| formula | space group | case | method | remark | result |
|---|---|---|---|---|---|
| Li<sub>3</sub>CrF<sub>6</sub> | Pna2<sub>1</sub> | - | derived from harmonic phonons (r²SCAN+U, with PBEsol+U's Born charges) | - | harmonic C<sub>V</sub> per unit volume at 298 K from r2SCAN with a Hubbard U correction 3.35 MJ/(m³·K) |
| Mg<sub>2</sub>CdCl<sub>6</sub> | P-31m | - | HSE | - | calculated smallest direct gap 5.84 eV |
| Rb<sub>2</sub>AgPdBr<sub>6</sub> | I4/mmm | - | HSEsol | - | volume 29 Å^3/atom |
| α-LiAlO2 | R-3m | +0.8% biaxial strain in the (11-20) plane | r²SCAN | doubtful | reciprocal of the direction-averaged inverse hole effective mass 1.719 m₀ |